Calculated properties

Q: What does r2SCAN+U give for brownmillerite-type Sr₂MnGaO₅ (at 600 K)?
A: The lattice thermal conductivity within one 100 nm grain (a) is 1.6 W/(m K), the lattice thermal conductivity within one 100 nm grain (b) is 1.8 W/(m K) and the lattice thermal conductivity within one 100 nm grain (c) is 2.1 W/(m K).

Q: What does r2SCAN+U give for the lanthanum vanadium oxide La₅V₂O₁₂ [C2] (at 300 K)?
A: The lattice thermal conductivity within one 100 nm grain (a) is 2.1 W/(m K), the lattice thermal conductivity within one 100 nm grain (b) is 1.9 W/(m K) and the lattice thermal conductivity within one 100 nm grain (c) is 1.6 W/(m K).

Q: What does r2SCAN+rVV10 give for the manganese zirconium selenide MnZrSe₃ [P2₁/m] (at 300 K)?
A: The lattice thermal conductivity within one 100 nm grain (a) is 0.85 W/(m K), the lattice thermal conductivity within one 100 nm grain (b) is 2.1 W/(m K) and the lattice thermal conductivity within one 100 nm grain (c) is 1.1 W/(m K).

Task: estimate the r2SCAN+rVV10 result for PtSnSe4 [P2/m] (at 600 K).
Answer: lattice thermal conductivity within one 100 nm grain (a) 6.0 W/(m K), lattice thermal conductivity within one 100 nm grain (b) 7.1 W/(m K) and lattice thermal conductivity within one 100 nm grain (c) 0.46 W/(m K)

Q: What does r2SCAN+U give for MnSeO₄ [Pnma] (at 300 K)?
A: The lattice thermal conductivity within one 100 nm grain (a) is 1.7 W/(m K), the lattice thermal conductivity within one 100 nm grain (b) is 1.6 W/(m K) and the lattice thermal conductivity within one 100 nm grain (c) is 1.3 W/(m K).

Task: estimate the r2SCAN meta-GGA result for BaAs₂O₆ [P6₃/mcm] (at 300 K).
Answer: lattice thermal conductivity within one 100 nm grain (a) 11 W/(m K), lattice thermal conductivity within one 100 nm grain (b) 11 W/(m K) and lattice thermal conductivity within one 100 nm grain (c) 3.9 W/(m K)

Q: What does r2SCAN meta-GGA give for SrGa₂(P₂O₇)₂ [P-1] (at 300 K)?
A: The lattice thermal conductivity within one 100 nm grain (a) is 2.8 W/(m K), the lattice thermal conductivity within one 100 nm grain (b) is 2.9 W/(m K) and the lattice thermal conductivity within one 100 nm grain (c) is 2.1 W/(m K).

Task: estimate the r2SCAN+rVV10 result for Ba2YSe3 [C2/m] (at 300 K) (remark: metallic, and in good metals electrons carry most of the heat; the lattice part leaves out scattering by electrons, so may be too high).
Answer: lattice thermal conductivity within one 100 nm grain (a) 3.8 W/(m K), lattice thermal conductivity within one 100 nm grain (b) 3.4 W/(m K) and lattice thermal conductivity within one 100 nm grain (c) 3.6 W/(m K)

Q: What does r2SCAN+rVV10 give for CrGeS₃ [P2₁/m] (at 300 K)?
A: The lattice thermal conductivity within one 100 nm grain (a) is 5.8 W/(m K), the lattice thermal conductivity within one 100 nm grain (b) is 9.7 W/(m K) and the lattice thermal conductivity within one 100 nm grain (c) is 0.58 W/(m K).

Task: estimate the r2SCAN+rVV10 result for the magnesium cadmium telluride MgCdTe₂ [Pm] (at 300 K).
Answer: lattice thermal conductivity within one 100 nm grain (a) 0.83 W/(m K), lattice thermal conductivity within one 100 nm grain (b) 2.3 W/(m K) and lattice thermal conductivity within one 100 nm grain (c) 0.85 W/(m K)

Task: estimate the r2SCAN meta-GGA result for the titanium nickel antimonide Ti₃Ni₄Sb₄ [I-42m] (at 300 K).
Answer: lattice thermal conductivity within one 100 nm grain (a) 5.3 W/(m K), lattice thermal conductivity within one 100 nm grain (b) 5.3 W/(m K) and lattice thermal conductivity within one 100 nm grain (c) 4.8 W/(m K)

Task: estimate the r2SCAN+U result for the barium iron oxide Ba₂Fe₂O₅ [Imma] (at 300 K).
Answer: lattice thermal conductivity within one 100 nm grain (a) 2.4 W/(m K), lattice thermal conductivity within one 100 nm grain (b) 1.3 W/(m K) and lattice thermal conductivity within one 100 nm grain (c) 1.5 W/(m K)